| compound | theory | interface energy E_int [J/m^2] |
|---|---|---|
| ZrGe2 on AlP(001) | r2SCAN meta-GGA | 0.511 |
| interface between Ti2AlC and c-BN (001) | r2SCAN meta-GGA | 1.04 |
| interface between HfGe and InP (110) | r2SCAN meta-GGA | 0.66 |
| interface between Y5Si3 and Si (111), with B segregated at the interface | r2SCAN meta-GGA | 0.33 |
| interface between La5Si3 and Si (111), with Ge segregated at the interface | r2SCAN meta-GGA | -0.17 |
| ZrB12 on AlGaSb2(001) | r2SCAN meta-GGA | 0.91 |
| interface between TiCu2Al and 4H-SiC (0001) | r2SCAN meta-GGA | 1.83 |
| interface between W and AlGaN2 (0001) | r2SCAN meta-GGA | 2.06 |
| interface between ZrGa2 and AlGaN2 (10-10) | r2SCAN meta-GGA | 1.34 |
| interface between NiAs and AlN (0001) | r2SCAN meta-GGA | 1.97 |
| interface between YSb and InP (110) | r2SCAN meta-GGA | -0.41 |
| interface between VNi3 and InGaAs2 (001) | r2SCAN meta-GGA | 0.66 |
| interface between Tm and Ga2AsP (001) | r2SCAN meta-GGA | -3.86 |
| interface between HfSi and InP (110) | r2SCAN meta-GGA | 0.80 |
| interface between ZrNi3 and AlGaN2 (0001) | r2SCAN meta-GGA | 1.38 |
| interface between Ti3Ir and 3C-SiC (110) | r2SCAN meta-GGA | 0.71 |